Simulation summary

With r²SCAN, we obtain for U<sub>3</sub>SrK<sub>4</sub>O<sub>12</sub> [Im-3m, #229] (remark: has imaginary modes) a most imaginary phonon frequency of -55 cm-1 and a highest phonon frequency of 815 cm-1.
With HSE06 + spin-orbit coupling, we obtain for p-type transport in Sr<sub>3</sub>BO<sub>3</sub>P [P6<sub>3</sub>/mmc, #194] a Seebeck coefficient at 600 K (doping 1e+18 per cm³) of 735 μV/K, a Seebeck coefficient at 600 K (doping 1e+19 per cm³) of 536 μV/K, a Seebeck coefficient at 600 K (doping 1e+20 per cm³) of 337 μV/K and a Seebeck coefficient at 600 K (doping 1e+21 per cm³) of 134 μV/K.